We ran r2SCAN+rVV10 on amorphous Y41Si22Lu21Hf16 oxide (remark: a learned potential made the glass) and found that its harmonic lattice specific heat C_V at 100 K is 0.158 J/g·K, its harmonic lattice specific heat C_V at 150 K is 0.235 J/g·K, its harmonic lattice specific heat C_V at 200 K is 0.294 J/g·K, its harmonic lattice specific heat C_V at 250 K is 0.337 J/g·K, its harmonic lattice specific heat C_V at 300 K is 0.369 J/g·K and its harmonic lattice specific heat C_V at 400 K is 0.412 J/g·K.
When a-Hf19.4Al10.1Zr5.8La3.5O42.3N19 is calculated with r2SCAN+rVV10 (remark: a learned potential made the glass), the harmonic lattice specific heat C_V at 100 K is 0.130 J/g·K, the harmonic lattice specific heat C_V at 150 K is 0.197 J/g·K, the harmonic lattice specific heat C_V at 200 K is 0.251 J/g·K, the harmonic lattice specific heat C_V at 250 K is 0.292 J/g·K, the harmonic lattice specific heat C_V at 300 K is 0.323 J/g·K and the harmonic lattice specific heat C_V at 400 K is 0.363 J/g·K.
When amorphous germanium-arsenic-tellurium (44 at.% Ge, 6 at.% As and 50 at.% Te) is calculated with r2SCAN+rVV10 (remark: a learned potential made the glass), the harmonic lattice specific heat C_V at 100 K is 0.192 J/g·K, the harmonic lattice specific heat C_V at 150 K is 0.219 J/g·K, the harmonic lattice specific heat C_V at 200 K is 0.231 J/g·K, the harmonic lattice specific heat C_V at 250 K is 0.237 J/g·K, the harmonic lattice specific heat C_V at 300 K is 0.241 J/g·K and the harmonic lattice specific heat C_V at 400 K is 0.244 J/g·K.
We ran r2SCAN+rVV10 on amorphous germanium-arsenic-tellurium (40 at.% Ge, 21 at.% As and 39 at.% Te) (remark: a learned potential made the glass) and found that its harmonic lattice specific heat C_V at 100 K is 0.196 J/g·K, its harmonic lattice specific heat C_V at 150 K is 0.227 J/g·K, its harmonic lattice specific heat C_V at 200 K is 0.242 J/g·K, its harmonic lattice specific heat C_V at 250 K is 0.249 J/g·K, its harmonic lattice specific heat C_V at 300 K is 0.253 J/g·K and its harmonic lattice specific heat C_V at 400 K is 0.258 J/g·K.
When iron-nickel-niobium metallic glass (63 at.% Fe, 23 at.% Ni and 14 at.% Nb) is calculated with DFT (r2SCAN) (remark: a learned potential made the glass; some cells are partly ordered), the harmonic lattice specific heat C_V at 500 K is 0.393 J/g·K and the harmonic lattice specific heat C_V at 600 K is 0.396 J/g·K.
When amorphous Al55La23Mg22 oxynitride with 7% N is calculated with r2SCAN+rVV10 (remark: a learned potential made the glass), the harmonic lattice specific heat C_V at 100 K is 0.206 J/g·K, the harmonic lattice specific heat C_V at 150 K is 0.327 J/g·K, the harmonic lattice specific heat C_V at 200 K is 0.426 J/g·K, the harmonic lattice specific heat C_V at 250 K is 0.504 J/g·K, the harmonic lattice specific heat C_V at 300 K is 0.563 J/g·K and the harmonic lattice specific heat C_V at 400 K is 0.642 J/g·K.
We ran r2SCAN+rVV10 on a-Si:H (42 at.% H, mass density 1.839 g cm⁻³) (remark: a learned potential made the glass) and found that its harmonic lattice specific heat C_V at 100 K is 0.345 J/g·K, its harmonic lattice specific heat C_V at 150 K is 0.531 J/g·K, its harmonic lattice specific heat C_V at 200 K is 0.693 J/g·K, its harmonic lattice specific heat C_V at 250 K is 0.820 J/g·K, its harmonic lattice specific heat C_V at 300 K is 0.917 J/g·K and its harmonic lattice specific heat C_V at 400 K is 1.05 J/g·K.
We ran r2SCAN+rVV10 on amorphous Al55Si45 oxynitride with 6% N (remark: a learned potential made the glass) and found that its harmonic lattice specific heat C_V at 100 K is 0.245 J/g·K, its harmonic lattice specific heat C_V at 150 K is 0.408 J/g·K, its harmonic lattice specific heat C_V at 200 K is 0.548 J/g·K, its harmonic lattice specific heat C_V at 250 K is 0.665 J/g·K, its harmonic lattice specific heat C_V at 300 K is 0.761 J/g·K and its harmonic lattice specific heat C_V at 400 K is 0.901 J/g·K.